DFT results

| formula | symmetry | case | functional | remark | surface ionization energy [eV] |
|---|---|---|---|---|---|
| ilmenite cadmium metastannate | - | (0001) slab, Cd-terminated, with 3 O beneath, from the bulk band edges | DFT-HSE06 | - | 7.11 |
| CuBe3AlO5 | R3m | (11-20) surface | DFT-r2SCAN | - | 4.66 |
| monoclinic MgSiAsP | #9 | (001) slab, terminated by a half layer of MgSi, with AsP beneath, from the bulk band edges | DFT-r2SCAN | - | 4.89 |
| rhombohedral Ba3Bi2O8 | #166 | (11-23) slab | DFT-r2SCAN | - | 5.94 |
| monoclinic Sr2LaSbO6 | #14 | (001) slab, O-terminated, with 2 Sr, O, 2 O, LaSb, 2 O, O, 2 Sr, O and O beneath, from the bulk band edges | DFT-HSE06 | - | 5.18 |
| tetragonal WMo2O6 | #136 | (110) slab, O-terminated, with 2 O beneath, from the bulk band edges | r2SCAN+U | - | 6.26 |
| tetragonal BaCaPb | #129 | (100) slab, thickness t = 10.5 Å | DFT (LDA) | - | 2.81 |
| monoclinic LuSbI6 | #5 | 2D sheet, 2-layer | HISS | - | 6.89 |
| cubic indium germanate | - | (110) slab, terminated by a half layer of O, with a half layer of InGe, a half layer of O and InGeO3 beneath, from the bulk band edges | DFT-r2SCAN | - | 7.15 |
| Ca2Rh3O8 | C2/m | (31-1) surface, ending in 2 O over Rh, from the bulk band edges | DFT-HSE06 | - | 6.11 |
| tetragonal Zr2Pd2GaBi | #122 | (001) slab, Zr-terminated, with GaBi beneath, from the bulk band edges | DFT-HSE06 | - | 4.27 |
| α-cesium pentaborate | - | (011) slab, B-terminated, with O beneath, from the bulk band edges | DFT-r2SCAN | - | 7.80 |
| mcbirneyite (copper(II) orthovanadate) | - | (010) slab, terminated by a half layer of Cu, with O beneath, from the bulk band edges | DFT-HSE06 | - | 8.01 |
| orthorhombic CaAg2SiSe4 | #23 | (100) slab, thickness t = 14.1 Å | rev-vdW-DF2 | - | 5.17 |
| rhombohedral ordered In0.875Ga0.125Se | #160 | 2D sheet, 1-layer slab | rMS-RPBEl | doubtful | 5.88 |
| monoclinic Ti3TaO8 | #3 | (001) slab, terminated by 2 O, with Ta beneath, from the bulk band edges | DFT-HSE06 | - | 4.16 |